{"formula": "rock-salt InAs", "xc": "MS0", "volume of the unit cell (8 atoms) [Å³]": 182.3}
{"formula": "MgHg3SeTe3", "sg": "R3m", "xc": "PBEsol", "volume of the unit cell (hexagonal axes, 24 atoms) [Å³]": 780.7, "volume per atom [Å³]": 32.53}
{"formula": "LiMgBN2", "sg": "I-4m2, tetragonal", "xc": "HSEsol", "volume of the unit cell [Å³]": 124.1, "number of formula units Z": 2}
{"formula": "HfTiGe2O8", "sg": "I-4, tetragonal", "xc": "r²SCAN", "volume of the unit cell [Å³]": 237.0, "number of formula units Z": 2}
{"formula": "Rb2K2BeAs2", "sg": "R-3m, rhombohedral", "xc": "HISS", "volume of the unit cell (hexagonal axes, 21 atoms) [Å³]": 771.5}
{"formula": "Zr4Ga2S", "sg": "Pbam, orthorhombic", "xc": "r²SCAN", "volume of the unit cell [Å³]": 290.5, "number of atoms in the cell": 14}
{"formula": "InAlNSb", "sg": "P3m1, trigonal", "xc": "PBE", "volume of the unit cell [Å³]": 88.84, "number of atoms in the cell": 4}
{"formula": "wurtzite ZnO", "sg": "P63mc", "xc": "HSEsol", "volume of the unit cell [Å³]": 46.28, "number of atoms in the cell": 4, "volume per atom [Å³]": 11.57}
{"formula": "NiW", "sg": "P4/mmm", "xc": "SevenNet-l3i5 (machine-learned potential)", "volume of the unit cell (Z = 1) [Å³]": 26.50, "volume per atom [Å³]": 13.25}
{"formula": "Nb3Cr3N", "sg": "Fd-3m, cubic", "xc": "r2SCAN+rVV10", "volume of the unit cell [Å³]": 1494, "number of formula units Z": 16}
{"formula": "GaAl2As3", "sg": "I-4m2, tetragonal", "xc": "PET-MAD-S 1.6 (machine-learned potential)", "volume of the unit cell (Z = 2) [Å³]": 274.7}
{"formula": "CsThNi4Ge4", "sg": "P4/mmm, tetragonal", "xc": "r2SCAN+rVV10", "volume of the unit cell [Å³]": 199.3, "number of formula units Z": 1}
{"formula": "Ge", "xc": "optB88-vdW", "volume of the unit cell (8 atoms) [Å³]": 190.1, "volume per atom [Å³]": 23.76}
{"formula": "Mn5Si4O14", "sg": "P-1, triclinic", "xc": "r2SCAN+U", "volume of the unit cell [Å³]": 292.1, "number of formula units Z": 1}
{"formula": "Mo2Al3", "sg": "P4/m, tetragonal", "xc": "MS-B86bl", "volume of the unit cell (10 atoms) [Å³]": 152.2}
{"formula": "Zn2V3O8", "sg": "C2/m, monoclinic", "xc": "r2SCAN+U", "volume of the unit cell (Z = 2) [Å³]": 276.4}
{"formula": "Ga2Al2PNSb2", "sg": "P2", "xc": "optB86b-vdW", "volume of the unit cell (Z = 1) [Å³]": 171.9}
{"formula": "Y6Se2S3", "sg": "R-3m, rhombohedral", "xc": "r2SCAN+rVV10", "volume of the unit cell (hexagonal axes, 33 atoms) [Å³]": 769.6}
{"formula": "In3GaPAs3", "sg": "R3m, rhombohedral", "xc": "GFN1-xTB (tight binding)", "volume of the unit cell (hexagonal axes) [Å³]": 628.8, "number of formula units Z": 3}
{"formula": "Y6Si3Te2S", "sg": "C2/m, monoclinic", "xc": "MACE-MPA-0 (machine-learned potential)", "volume of the unit cell [Å³]": 619.2, "number of atoms in the cell": 24, "volume per atom [Å³]": 25.80}
{"formula": "Lu4CS3", "sg": "I4/mmm, tetragonal", "xc": "r²SCAN", "volume of the unit cell (Z = 2) [Å³]": 294.8}
{"formula": "Al4TeSe2S", "sg": "P3m1", "xc": "MACE-MPA-0+D3(BJ) (machine-learned potential)", "volume of the unit cell [Å³]": 201.7, "number of formula units Z": 1, "volume per atom [Å³]": 25.21}
{"formula": "Ba2Pt2Ga", "sg": "C2/c, monoclinic", "xc": "r²SCAN", "volume of the unit cell (20 atoms) [Å³]": 516.0, "volume per atom [Å³]": 25.80}
{"formula": "RbPbCl3", "sg": "R-3, rhombohedral", "xc": "HSE06", "volume of the unit cell (hexagonal axes, 30 atoms) [Å³]": 1116, "volume per atom [Å³]": 37.21}
{"formula": "LuGaO3", "sg": "Imma", "xc": "LDA", "volume of the unit cell [Å³]": 214.3, "number of atoms in the cell": 20, "volume per atom [Å³]": 10.72}
{"formula": "CaNiPN", "sg": "P4/nmm, tetragonal", "xc": "PET-OMat-S (machine-learned potential)", "volume of the unit cell (Z = 2) [Å³]": 109.8}
{"formula": "CaCuIn2", "sg": "Cmcm, orthorhombic", "xc": "PET-OMat-S (machine-learned potential)", "volume of the unit cell (16 atoms) [Å³]": 363.5}
{"formula": "MgCu2SiSe4", "sg": "Pmn21", "xc": "r²SCAN", "volume of the unit cell (16 atoms) [Å³]": 351.2}
{"formula": "PdIn", "sg": "Pm-3m", "xc": "PBEsol", "volume of the unit cell (2 atoms) [Å³]": 34.22}
{"formula": "LiBa4Ga5Se12", "sg": "P-421c, tetragonal", "xc": "vdW-DF-cx", "volume of the unit cell [Å³]": 1201, "number of atoms in the cell": 44, "volume per atom [Å³]": 27.30}
{"formula": "LaCe2SnO", "sg": "P4/mmm, tetragonal", "xc": "SevenNet-0 (machine-learned potential)", "volume of the unit cell (Z = 1) [Å³]": 122.0}
{"formula": "PbHg2SSe2", "sg": "P3m1, trigonal", "xc": "r²SCAN", "volume of the unit cell [Å³]": 147.1, "number of atoms in the cell": 6, "volume per atom [Å³]": 24.52}